Calculated properties

AuP (space group Imma), 300 K / r²SCAN / lattice thermal conductivity within one 100 nm grain (a) 8.4 W/(m K) / lattice thermal conductivity within one 100 nm grain (b) 11 W/(m K) / lattice thermal conductivity within one 100 nm grain (c) 3.7 W/(m K)
LaBi2O4I (space group P4/mmm), 300 K / r²SCAN / lattice thermal conductivity within one 100 nm grain (a) 5.3 W/(m K) / lattice thermal conductivity within one 100 nm grain (b) 5.3 W/(m K) / lattice thermal conductivity within one 100 nm grain (c) 0.74 W/(m K)
Sr2LaNbN4 (space group Pmn21), 600 K / r²SCAN / lattice thermal conductivity within one 100 nm grain (a) 2.7 W/(m K) / lattice thermal conductivity within one 100 nm grain (b) 1.8 W/(m K) / lattice thermal conductivity within one 100 nm grain (c) 3.5 W/(m K)
Mg2NiO3 (space group P-3m1), at 300 K / r²SCAN+U / lattice thermal conductivity within one 100 nm grain (a) 18 W/(m K) / lattice thermal conductivity within one 100 nm grain (b) 18 W/(m K) / lattice thermal conductivity within one 100 nm grain (c) 9.1 W/(m K)
CsCrCl3 (cesium trichlorochromate(II)) (space group C2/c), 300 K / r²SCAN+U+rVV10 / lattice thermal conductivity within one 100 nm grain (a) 0.55 W/(m K) / lattice thermal conductivity within one 100 nm grain (b) 0.50 W/(m K) / lattice thermal conductivity within one 100 nm grain (c) 1.1 W/(m K)
SrIn2P2 (space group P63/mmc), 600 K / r²SCAN+rVV10 / lattice thermal conductivity within one 100 nm grain (a) 2.7 W/(m K) / lattice thermal conductivity within one 100 nm grain (b) 2.7 W/(m K) / lattice thermal conductivity within one 100 nm grain (c) 1.8 W/(m K)
Ca2AsI (space group R-3m), 600 K / r²SCAN+rVV10 / lattice thermal conductivity within one 100 nm grain (a) 1.2 W/(m K) / lattice thermal conductivity within one 100 nm grain (b) 1.2 W/(m K) / lattice thermal conductivity within one 100 nm grain (c) 0.65 W/(m K)
Ba2Cu3O5 (space group Cmmm), 300 K / r²SCAN / lattice thermal conductivity within one 100 nm grain (a) 5.1 W/(m K) / lattice thermal conductivity within one 100 nm grain (b) 3.0 W/(m K) / lattice thermal conductivity within one 100 nm grain (c) 2.3 W/(m K)